Q: What does r2SCAN meta-GGA give for As2 Bi1 O8 Tl3 (P3̄m1)?
A: The volume of the conventional unit cell is 243.6 Å³, the number of formula units Z is 1 and the volume per atom is 17.40 Å³.

Q: What does r2SCAN+U+rVV10 give for C4H6Mn2O6 (P21/c)?
A: The cell volume V is 341.6 Å³ and the number of formula units Z is 2.

Q: What does r2SCAN meta-GGA give for VCo2B4 (Immm)?
A: The unit cell volume is 107.4 Å³ and the number of atoms in the cell is 14.

Q: What does r2SCAN+rVV10 give for nitromagnesite (Mg(NO₃)₂·6H₂O)?
A: The unit cell volume is 482.2 Å³ and the number of atoms in the cell is 54.

Task: estimate the r2SCAN meta-GGA result for As2 Ca2 Cd1 (Cm).
Answer: conventional cell volume 1252 Å³, number of formula units Z 10 and volume per atom 25.04 Å³

Task: estimate the AM05 result for Ag2 Br6 P1 Tl1 (R3̄).
Answer: unit cell volume (hexagonal axes) 943.3 Å³ and number of atoms in the cell 30

Q: What does r2SCAN+rVV10 give for Ba(OH)Cl·2H₂O (P4/nmm)?
A: The unit cell volume is 227.4 Å³, the number of formula units Z is 2 and the volume per atom is 11.37 Å³.

Task: estimate the MACE-MPA-0 (machine-learned potential) result for Al1 Cr1 Ni6 (P4/mmm).
Answer: volume of the unit cell 89.43 Å³ and number of formula units Z 1